{"compound": "CH3F2NOS", "space_group": "P-1", "system": "pressure: 2 GPa", "method": "LDA", "remark": "doubtful", "m_h* (harmonic average over directions) [m₀]": 4.683}
{"compound": "NiAgAl2", "space_group": "P4/mmm", "system": "iron-for-nickel substitution, 1/8 substitution", "method": "OFR2", "remark": "doubtful", "net magnetic moment of the simulation cell (spin only) [μB]": 1.731}
{"compound": "film of Sb2Se3 (101) on Cu2GeSe3 (010)", "method": "r2SCAN+rVV10", "work of separation [J m-2]": 0.265, "shortest nearest-neighbor distance across the interface [Å]": 2.48, "interfacial dipole energy [eV]": -0.285}
{"compound": "Sr2CaO3", "space_group": "P-3m1", "system": "Ca on Sr's site, in the growth that favours it most", "method": "r2SCAN with HSE06 band edges", "defect formation energy ΔH_D,q (q = 0, E_F = E_V) [eV]": 0.10}
{"compound": "BeCN2", "space_group": "I-4m2", "system": "holes", "method": "r2SCAN with spin–orbit coupling", "(S²σ/τ)_max at room temperature [×10¹⁰ W/(m K² s)]": 19, "(S²σ/τ)_max at T = 600 K [×10¹⁰ W/(m K² s)]": 49, "(S²σ/τ)_max at T = 900 K [×10¹⁰ W/(m K² s)]": 82}
{"compound": "La3Th3Si4", "space_group": "Amm2", "method": "r2SCAN", "elastic shear modulus [GPa]": 42, "E [GPa]": 107}
{"compound": "Y2FeGa6", "space_group": "Fm-3m", "method": "r2SCAN", "elastic shear modulus [GPa]": 32.8, "E [GPa]": 87.5, "Poisson's ratio ν": 0.33, "theoretical density [g/cm³]": 6.66, "hydrostatic bulk modulus [GPa]": 86.7, "universal anisotropy index A^U": 2.9}
{"compound": "Ba3Al5", "space_group": "P63/mmc", "system": "neutral barium vacancy (14-fold site), in the aluminum-rich limit, using a cell of 32 atoms", "method": "r2SCAN", "defect formation enthalpy ΔH_f [eV]": 1.44}
{"compound": "K3PrTm2Te6", "space_group": "C2/m", "method": "r2SCAN+rVV10", "K 3p PDOS per atom integrated over occupied states": 6.0, "DOS-weighted average of E − E_VBM over occupied K 3p states [eV]": -13.80, "Pr 5d PDOS per atom integrated over occupied states": 1.9, "Tm 5d PDOS per atom integrated over occupied states": 1.8, "Te 5s PDOS per atom integrated over occupied states": 1.7, "DOS-weighted average of E − E_VBM over occupied Te 5s states [eV]": -10.14}
{"compound": "Ba7AgAl17Se32", "space_group": "P1", "method": "r2SCAN", "formation energy from the elements [eV per atom]": -1.41}
{"compound": "non-crystalline hafnium silicon titanium zirconium oxide (Hf0.54Si0.24Ti0.11Zr0.11O2)", "method": "r2SCAN+rVV10", "remark": "a learned potential made the glass; this method failed its lab check; its conductivities tend to be low", "κ_AF at room temperature [W/m·K]": 0.757, "coefficient of thermal diffusivity at room temperature [mm²/s]": 0.316}
{"compound": "YAl7N8", "space_group": "Cm", "system": "nickel-for-aluminum substitution", "method": "r2SCAN, against HSE06's band edges", "donor energy level below the bottom of the conduction band [eV]": 3.73, "acceptor charge transition level referenced to the VBM [eV]": 2.09, "energy separation between the deepest defect level and the nearest band edge [eV]": 2.09, "defect-related photoluminescence (PL) peak energy [eV]": 1.84, "defect capture barrier E_b (classical) [eV]": 1.44}
{"compound": "spinel ZnIn2O4", "space_group": "Fd-3m", "system": "In on Zn's site, in the growth that favours it most", "method": "r2SCAN with HSE06 band edges", "remark": "further charges may be stable; Its formation energy is below zero at every Fermi level, so either the crystal takes up this defect in bulk, or a competing phase that would limit it isn't listed", "defect formation energy ΔH_D,q (q = +1, E_F = E_V) [eV]": -3.04}
{"compound": "Co4Ni15Ir", "space_group": "P4/mmm", "method": "r2SCAN", "average Bader volume per Co atom [Å^3]": 10.4, "average Bader volume per Ni atom [Å^3]": 10.6, "average Bader volume per Ir atom [Å^3]": 16.0}
{"compound": "BiAs3", "space_group": "Pmm2", "method": "r2SCAN+rVV10", "density of states at the Fermi level [per eV per atom]": 0.086}
{"compound": "Bi2S6O21", "space_group": "P-1", "method": "r2SCAN+rVV10", "mean Bader charge on bismuth atoms [e]": 2.30, "mean Bader charge on sulfur atoms [e]": 4.01, "mean Bader charge on oxygen atoms [e]": -1.36}
{"compound": "Sc3Ru2Ni", "space_group": "Cmmm", "method": "r2SCAN", "mean density of states in a window of roughly ±0.2 eV centred on E_F [states/eV per atom]": 0.444, "free-carrier plasma energy averaged over all directions [eV]": 5.221, "product of resistivity and electron mean free path, averaged over directions [10⁻¹⁶ Ω m²]": 11.74}
{"compound": "Ti3O3N2", "space_group": "Cm", "system": "N vacancy, site 2a at 0.82 0 0.06, in equilibrium with the phases into which the crystal would decompose", "method": "r2SCAN with HSE06 band edges", "remark": "further charges may be stable", "defect formation energy E^f for a mid-gap Fermi level [eV]": -0.12}
{"compound": "YFe5", "space_group": "F-43m", "method": "r2SCAN", "optical dielectric constant (real part, 633 nm)": -6.5, "imaginary part of the dielectric constant at a wavelength of 633 nm": 28}
{"compound": "Ti4Mn2Ge5", "space_group": "Ibam", "system": "double counting: fixed, bands: pbesol, kelvin: 600", "method": "PBEsol+DMFT at 600 K with a fixed double counting, paramagnetic", "charge gap of the paramagnetic DMFT solution [eV]": 0.0, "long-lived local magnetic moment (DMFT) [μB]": 2.09, "instantaneous local moment from dynamical mean-field theory [μB]": 2.73}
{"compound": "B-tantalum pentoxide", "space_group": "C2/c", "system": "yttrium-for-tantalum substitution", "method": "r2SCAN with HSE06 band edges", "remark": "further charges may be stable", "trap depth E_c − E_t (−1/−2) [eV]": 3.51}
{"compound": "La6N5", "space_group": "C2/m", "method": "r2SCAN", "calculated band gap [eV]": 0.00}
{"compound": "Hf2Co7", "space_group": "Fmmm", "method": "r2SCAN", "largest atomic magnetic moment [μB]": 1.76, "μ_0M_s [T]": 0.98, "magnitude of the spin polarization at the Fermi level [%]": 57, "lowest energy among non-FM spin configurations, referenced to FM [meV per magnetic atom]": 59}
{"compound": "Hf2Cu2Ga3", "space_group": "Cmcm", "system": "(061) face", "method": "r2SCAN", "surface energy [J m-2]": 1.74}
{"compound": "Ba4AsPI2", "space_group": "P2/m", "method": "r2SCAN+rVV10", "average Bader volume per Ba atom [Å^3]": 30.4, "average Bader volume per As atom [Å^3]": 47.5, "average Bader volume per P atom [Å^3]": 45.0, "average Bader volume per I atom [Å^3]": 55.3}
{"compound": "Ca2Au9Bi", "space_group": "R-3m", "method": "r2SCAN", "resistivity–mean free path product along the worst axis [×10⁻¹⁶ Ω m²]": 29.8}
{"compound": "a-TiO1.71N0.19/GaN interface", "method": "dielectric-dependent PBE0", "remark": "a learned potential made the glass", "calculated electronic band gap of the insulating layer [eV]": 3.912}
{"compound": "Hg2Cd3Te5", "space_group": "R3m", "system": "(11-20) in-plane biaxial strain of -1%", "method": "SOGGA", "remark": "doubtful: the gap is so narrow that the bands may be crossed or inverted", "calculated band gap [eV]": 0.02}
{"compound": "KSb3O4Br2", "space_group": "Amm2", "method": "r2SCAN", "ΔE_hull [meV/atom]": 54, "cohesive energy per atom [eV per atom]": 3.65, "theoretical density [g/cm³]": 5.32, "ΔE_f with SOC [eV per atom]": -1.386}
{"compound": "Rb2Sn2Te3", "space_group": "C2/c", "method": "r2SCAN+rVV10", "formation energy from the elements [eV per atom]": -0.70}
{"compound": "Hf2SbSe6", "space_group": "C2/m", "method": "r2SCAN+rVV10", "atomic volume [Å3/atom]": 26.3}
{"compound": "MgCdFe4O8", "space_group": "R3m", "method": "r2SCAN+U", "largest atomic magnetic moment [μB]": 3.95, "μ_0M_s [T]": 0.74, "lowest energy among non-FM spin configurations, referenced to FM [meV per magnetic atom]": -111}